First-principles data

At the r2SCAN level, LaSc2In2 (space group P4/mbm, no. 127) shows an interband ε2 (3 eV) of 12 and an interband ε2 (5 eV) of 10.
According to r2SCAN, elpasolite-type Rb2NaAlF6 has a shear modulus of 30.0 GPa, a Young's modulus of 75.2 GPa, a Poisson ratio of 0.25, a density of 3.93 g/cm³, a hydrostatic bulk modulus of 50.4 GPa and a universal anisotropy index of 0.03.
At the r2SCAN level, ScZnGaGe (space group Pmmm, no. 47) shows a shear modulus of 35.4 GPa, a Young's modulus of 93.3 GPa, a Poisson ratio of 0.32, a density of 6.24 g/cm³, a hydrostatic bulk modulus of 84.1 GPa and a universal anisotropy index of 0.40.
At the r2SCAN with HSE06 band edges level, Mg vacancy in Mg4HgS5 (space group R3m) (site 3a at 0 0 0) shows a unpaired electrons (charge +2) of 0.00, a unpaired electrons (charge -1) of 1 and a unpaired electrons (charge -2) of 0.00.
According to r2SCAN+rVV10 and HSE06, Gd(NO3)(OH)2 (space group P21, no. 4) (remark: signs depend on the cell's orientation) has a piezoelectric stress coefficient (e14) of 0.02 C/m², a piezoelectric stress coefficient (e16) of 0.00 C/m², a piezoelectric stress coefficient (e21) of 0.12 C/m², a piezoelectric stress coefficient (e22) of 0.28 C/m², a piezoelectric stress coefficient (e23) of 0.32 C/m² and a piezoelectric stress coefficient (e25) of -0.10 C/m².
At the r2SCAN+rVV10 level, Ba2CaSb2 (space group Ibam, no. 72) shows a gap slope with pressure of -67.6 meV/GPa, a calculated gap slope with log volume of 1.99 eV, a calculated least direct gap slope with log volume of 1.99 eV and a hydrostatic bulk modulus of 29.4 GPa.
According to r2SCAN, zircon-type holmium orthovanadate has a mean Bader basin volume (Ho) of 12.5 Å³, a mean Bader basin volume (V) of 7.4 Å³ and a mean Bader basin volume (O) of 14.7 Å³.
At the r2SCAN+U+rVV10 level, Cr2MoO8 (space group Cm) shows a bulk modulus of 67 GPa.
At the r2SCAN level, PdCu2Zn4 (space group I4/mmm, no. 139) shows a resistivity times mean free path along worst axis of 10.1 ×10⁻¹⁶ Ω m².
According to HSE06 + SOC, electrons in In2TeS4 (space group I4/m) has a Seebeck coefficient at 300 K (doping 1e+18 per cm³) of -460 μV/K, a Seebeck coefficient at 300 K (doping 1e+19 per cm³) of -266 μV/K, a Seebeck coefficient at 300 K (doping 1e+20 per cm³) of -103 μV/K and a Seebeck coefficient at 300 K (doping 1e+21 per cm³) of -18 μV/K.
At the G0W0+BSE level, CaBi2HfO6 (space group R3, no. 146) (-3.6% isotropic strain within the (0001) plane) shows a binding energy of the lowest direct exciton of 0.383 eV, an energy of the lowest bright exciton of 4.060 eV and a refractive index at 589 nm with excitons of 2.488.
According to r2SCAN+rVV10 shifted to the HSE06 gap, Si2O3(OH)2 (space group C2) has a refractive index at 589 nm (along c) of 1.46, a refractive index at 589 nm (along b) of 1.46 and a refractive index at 589 nm (perpendicular to the bc plane) of 1.48.
At the HSE06 level, Na2GeSiS4 (space group Pmn21, no. 31) shows a calculated band gap of 3.01 eV.
At the r2SCAN+U level, ZnFeCrO4 (space group Imma, no. 74) shows an electron effective mass of 2.50 m_e.
At the r2SCAN level, LaOS (space group Cmce, no. 64) shows a lattice thermal conductivity along a at 300 K by the Boltzmann equation in r2SCAN of 3.84 W/(m K), a lattice thermal conductivity along b at 300 K by the Boltzmann equation in r2SCAN of 7.05 W/(m K), a lattice thermal conductivity along c at 300 K by the Boltzmann equation in r2SCAN of 6.93 W/(m K), a free path beyond which half of the heat is carried at 300 K by the Boltzmann equation in r2SCAN of 30.9 nm, a mean lattice thermal conductivity with one isotope of each element at 300 K by the Boltzmann equation in r2SCAN of 5.95 W/(m K) and a share of the heat-carrying phonons' scattering that is by four-phonon collisions at 300 K by the Boltzmann equation in r2SCAN of 5.1 %.
According to r2SCAN, FeAuSb4 (space group P2/m, no. 10) has an elastic constant (C46) of 6.8 GPa.
At the r2SCAN level, a body-centered cubic strontium(111) slab (t_film = 8.1 Å) shows a surface energy of 0.47 J/m2.
According to PBEsol, ZrV3C4 (space group Pmm2, no. 25) has a lowest optical phonon at the zone centre (negative if imaginary) of 113.8 cm⁻¹.
At the r2SCAN level, Y2Be2GeO7 (space group P-421m, no. 113) shows an electron effective mass of 0.56 m_e.
At the r2SCAN level, AgRhF6 (space group P-1, no. 2) shows a calculated least direct gap of 0.17 eV.
According to r2SCAN, HfTi2Ge (space group Cmcm) has a formation energy of -0.56 eV/atom.
According to r2SCAN+rVV10 with HSE06 band edges, a phosphorus vacancy defect (Vac_P) in Sr3AlP3 (space group Cmce, no. 64) (16g site at (0.16, 0.2, 0.62)) (remark: further charges may be stable) has a zero phonon line (electron capture at charge +2) of 1.07 eV, a relaxation energy (electron capture at charge +2) of 0.41 eV, a mean phonon energy (electron capture at charge +2) of 27 meV, a lower bound on the Huang Rhys factor (electron capture at charge +2) of 14.9, a classical barrier to nonradiative capture (electron capture at charge +2) of 0.27 eV and an emission peak if radiative (electron capture at charge +2) of 0.66 eV.
According to r2SCAN, Mg10TiSnO8(BO3)4 (space group C2/m) has a mean Bader charge (Mg) of 1.76 e, a mean Bader charge (Ti) of 2.35 e, a mean Bader charge (Sn) of 2.54 e, a mean Bader charge (B) of 2.41 e and a mean Bader charge (O) of -1.61 e.
As measured, bulk MgTiO3 (R-3) has a band gap of 3.7 eV (298 K). At the HSE06 level, an ilmenite-type magnesium titanate(10-11) slab (t_film = 16.7 Å) shows a calculated band gap of 5.16 eV.
At the HSE06 level, C13H18O6 (space group C2) shows a calculated band gap of 4.66 eV.
According to r2SCAN + SOC, ScMg2Co9 (space group R-3m, no. 166) has a magnetic anisotropy constant of 3.30 MJ/m³, a magnetic anisotropy energy of 0.36 meV per magnetic atom, a magnetic anisotropy field of 7.8 T, a magnetic hardness parameter of 1.92, a bound on the energy product of 223 kJ/m³ and a spin magnetisation of 1.06 T.
According to HSE12+SOC, HfSnTe4 (space group P3m1, no. 156) has a calculated band gap of 0.00 eV.
At the r2SCAN+rVV10 level, GeO2(110) [P42/mnm] on a BaTiO3(11-20) [R3m] substrate shows a work of separation of 0.72 J/m², a shortest distance across of 1.77 Å and an interface dipole of 1.88 eV.
At the r2SCAN level, an OsMo17N36(010) slab (space group Cm, no. 8) shows a work function of 4.47 eV.
According to r2SCAN, V4SnC2S (space group P-6m2, no. 187) has a quadrupole coupling size (S) of 3.00 MHz and a highest NQR line (S) of 1.50 MHz.
According to r2SCAN+rVV10, CuSb2Xe2F16 (space group P21/c, no. 14) has a magnetisation of 0.034 T.
According to r2SCAN with HSE06 band edges, a zinc vacancy defect (Vac_Zn) in zincospiroffite (Zn2Te3O8) (at the chemical potential limit most favorable to the defect) (remark: further charges may be stable) has a formation energy with Fermi level at valence band top (charge +2) of 1.66 eV, a formation energy with Fermi level at valence band top (charge +1) of 2.66 eV, a formation energy with Fermi level at valence band top (charge 0) of 3.18 eV, a formation energy with Fermi level at valence band top (charge -1) of 4.51 eV and a formation energy with Fermi level at valence band top (charge -2) of 6.06 eV.